Computed values

compound & space group & theory & remark & CBM effective mass [mₑ] \\
\hline
FeK₃O₂ & P4₁2₁2 & r²SCAN & - & 1.70 \\
At₃Mo & P6₃/mcm & r²SCAN+rVV10 & - & 1.00 \\
Lu2OS2 & P21/c & GGA-PBEsol & doubtful & 1.55 \\
CoMoO₆Sr₂ & Fm3̄m & r²SCAN+U & - & 1.90 \\
CaCl₆CsEr & P312 & r²SCAN+rVV10 & - & 4.10 \\
Ga₂Na₂SeTe₃ & C2 & r²SCAN & - & 0.24 \\
K₄Na₂Pd(HIO₆)₂·8H₂O & P1̄ & r²SCAN & - & 0.99 \\
CInNa₂O₇P & P2₁/m & r²SCAN & - & 0.63 \\
Be2Sn2P3As & C2 & LDA & - & 0.32 \\
MnRbScTe₃ & Cmcm & r²SCAN+rVV10 & - & 1.50 \\
Li₂N₄PaU & I4̄m2 & r²SCAN & - & 4.40 \\
AcFeH₆K & P3m1 & mBEEF & doubtful: it relaxed to a cell whose proportions differ from the given one's by over 8% & 1.34 \\